Calculated properties

loellingite iron diarsenide was studied in AMSET without the carriers' screening of phonons (r2SCAN's bands fitted to HSE06's, with spin-orbit coupling), where its ratio of POP to total scattering rate for electrons in the pristine crystal at room temperature equals 90 %, its AMSET n-type PF_best/PF_worst at room temperature and the optimal doping for the best axis equals 4.0, its (S²σ)_max along the best-performing axis (n-type, T = 300 K, AMSET) equals 35.9 μW/(cm K²), its electrical conductivity at an electron concentration of 10¹⁹ cm⁻³ and 300 K (AMSET) equals 95 S/cm and its electron drift mobility μ computed using AMSET at a carrier density of 10¹⁹ cm⁻³ and 300 K equals 59 cm²/(V s).